r²SCAN+U gives triclinic Fe3Li5F12 in P1, no. 1 (element: Li) a computed E_g (Li fully extracted) of 1.11 eV.